First-principles data

formula & space group & system & theory & remark & result \\
\hline
B2Na2O5Zn & C2/c, #15 & - & r²SCAN shifted to the HSE06 gap & - & direct absorption edge (α = 1 μm⁻¹) 5.66 eV; calculated energy difference ΔE (absorption onset minus band gap) 0.32 eV; direct absorption edge (α = 10 μm⁻¹) 7.16 eV; direct absorption coefficient at 589 nm 0.00 per μm; photovoltaic efficiency limit of a 0.5 μm film from direct optical transitions 0.0 % \\
Cu3O8P2 & P-1, #2 & - & DFT (r2SCAN) & - & average electron effective mass 27.00 m_e \\
CuAu-ordered In0.5Ga0.5P & - & missing phosphorus atom & hybrid DFT (HSE06) & - & full width at half maximum of the emission band at 300 K for hole capture at charge 0 0.37 eV \\
AlSiTi6(10-11) slab & P-6m2, #187 & 2 Ti termination above 2 Ti and TiAl & DFT (r2SCAN) & - & work function 3.73 eV \\
TiRh7 & Fm-3m & - & HSEsol & - & wavenumber of the lowest-lying optical phonon at the Brillouin zone centre (negative if imaginary) 129.4 1/cm \\
B2Cs3O6Sr & P-3m1, #164 & - & DFT (r2SCAN) & - & average Bader charge of Cs 0.85 e; average Bader charge of Sr 1.66 e; average Bader charge of B 2.39 e; average Bader charge of O -1.50 e \\
amorphous Si72Al15Zr13 oxynitride with 54% N & - & - & DFT (r2SCAN) & a learned potential made the glass & dielectric constant κ (static) 9.387 \\
Au4CaIn & Cmcm, #63 & - & DFT (r2SCAN) & - & Ca 3d projected DOS at the Fermi level (states/eV per Ca atom) 0.26; Au 5d projected DOS at the Fermi level (states/eV per Au atom) 0.066; In 5s projected DOS at the Fermi level (states/eV per In atom) 0.12; In 5p projected DOS at the Fermi level (states/eV per In atom) 0.43 \\
Nb4Ru4C3N & I4mm & - & DFT-PBEsol & - & atomic volume 12.0 Å³ per atom \\
Cu4La2MgSi3 & P-4m2, #115 & - & DFT (r2SCAN) & - & magnitude of C_Q(Mg) 1.13 MHz; highest NQR transition frequency for Mg 0.338 MHz \\
C4H4O2 & P21 & +2% biaxial strain in the (001) plane & evGW@r²SCAN & - & calculated direct gap E_g,dir 8.049 eV \\
AsFeO6V & P4_2nm, #102 & - & r²SCAN+U & - & total magnetic moment per atom 0.00 μ_B/atom \\
O8Pb2Ti3 & C2/m, #12 & - & r²SCAN+rVV10 & - & shear modulus G 41 GPa; modulus of elasticity 107 GPa \\
FNTi & P4/nmm, #129 & - & r²SCAN+SOC & - & energy separation of the spin-split valence bands 0.00 meV; valence-band spin-splitting constant 0.00 eV Å; conduction-band spin splitting Δ_c 0.00 meV; spin-splitting parameter α of the conduction band 0.00 eV Å \\
AuMg2Pt & P4/mmm, #123 & - & DFT (r2SCAN) & - & plasma frequency ω_p 7.29 eV; v_F,rms 10.4 ×10⁵ m/s; product of resistivity and mean free path 10.4 ×10⁻¹⁶ Ω m²; ω_p,min 6.86 eV; max. plasma freq. 8.09 eV; product of resistivity and electron mean free path along the most favourable axis 9.62 ×10⁻¹⁶ Ω m² \\
Mg2Zr2NiPdIn2 & P-4m2 & - & WC & - & DOS within ~0.2 eV of E_F 0.429 states/eV per atom \\
CN2Pb & Pnma, #62 & hole carriers & r²SCAN+SOC & - & (S²σ/τ)_max at T = 300 K 32 ×10¹⁰ W/(m K² s); (S²σ/τ)_max at T = 600 K 66 ×10¹⁰ W/(m K² s); (S²σ/τ)_max at T = 900 K 92 ×10¹⁰ W/(m K² s) \\
CoCuF6Rb2 & Cmmm, #65 & - & r²SCAN+U & - & F 2p electron count per atom (filled states) 5.8; normalized first moment of the occupied F 2p projected density of states about the VBM -3.58 eV \\
Cl2H6MgN2 & C2/m, #12 & aluminum-on-magnesium substitution & r²SCAN+rVV10 with HSE06 band edges & The perfect crystal gains by a distortion that a defect or a carrier set off in another calculation, so it is probably unstable at 0 K, and these numbers are for the undistorted form & unpaired electron number in the q = +1 state 0.00; unpaired electron number in the q = 0 state 1; unpaired electron number in the q = -1 state 0.00 \\
Br6CuPu & C2/m, #12 & - & r²SCAN+U+rVV10 & - & total magnetic moment per atom 0.38 μ_B/atom \\
Y4As2TeSe & P2/m & - & r²SCAN+rVV10 & - & Y 4d electron count per atom (filled states) 2.1; As 4s electron count per atom (filled states) 1.5; band center ε_4s − E_F of occupied As states -11.46 eV; As 4p electron count per atom (filled states) 3.9; band center ε_4p − E_F of occupied As states -3.36 eV; Te 5s electron count per atom (filled states) 1.6 \\
Ag3UCl2F6 & C2/m & - & r²SCAN+U shifted to the HSE06 gap & - & direct absorption edge (α = 1 μm⁻¹) 3.07 eV; calculated energy difference ΔE (absorption onset minus band gap) 0.10 eV; direct absorption edge (α = 10 μm⁻¹) 5.97 eV; direct absorption coefficient at 589 nm 0.00 per μm; photovoltaic efficiency limit of a 0.5 μm film from direct optical transitions 3.9 % \\
Br8MnZn2 & C2/m, #12 & - & r²SCAN+U+rVV10 & - & convex hull distance ΔE_hull 112 meV/atom; density ρ 4.37 g/cm3 \\
Ta2W4Mo & R-3m & -0.8% uniaxial strain along [0001] & hybrid DFT (HSE06) & - & calculated electronic band gap 0.00 eV \\